When ordered Cd0.25Zn0.75Se (space group No. 215) is calculated with HSE06, the net spin moment is 0.00 μB/atom. We ran r2SCAN+U on CuMg2Co3O8 (space group R3m) and found that its net spin moment is 0.14 μB/atom. When HfZrOs2 (space group Fm-3m) is calculated with r2SCAN, the net spin moment is 0.00 μB/atom. When RbMnBi (space group No. 129) is calculated with r2SCAN+rVV10, the net spin moment is 0.00 μB/atom. We ran r2SCAN on VRhAu (space group No. 63) and found that its net spin moment is 0.00 μB/atom. We ran r2SCAN on RuPdPt2 (space group No. 166) and found that its net spin moment is 0.00 μB/atom. When Fe2Ni9Ga (space group No. 123) is calculated with r2SCAN, the net spin moment is 0.97 μB/atom. We ran r2SCAN on Y6AmO12 (space group No. 148) and found that its net spin moment is 0.16 μB/atom. When Mn3Si (trimanganese silicide) (space group No. 223) is calculated with PBEsol+SOC, the net spin moment is 0.41 μB/atom. We ran r2SCAN+rVV10 on ordered NiSe0.5S0.5 (space group No. 81) and found that its net spin moment is 0.00 μB/atom. When CoNiIn2 (space group P3m1) (on the lattice of AgNiIn2) is calculated with rSCAN, the net spin moment is 0.62 μB/atom. When stannite Cu2ZnSiTe4 (space group I-42m) is calculated with r2SCAN, the net spin moment is 0.00 μB/atom. We ran r2SCAN on Sc2W (space group P4/nmm) (remark: the magnetic order is undecided) and found that its net spin moment is 0.57 μB/atom. When La5Pt (space group No. 8) is calculated with r2SCAN, the net spin moment is 0.03 μB/atom. We ran HSE06+D3 on PbSbO2Cl (space group No. 107) and found that its net spin moment is 0.00 μB/atom. We ran r2SCAN on K2BaAm2O7 (space group No. 139) and found that its net spin moment is 0.00 μB/atom.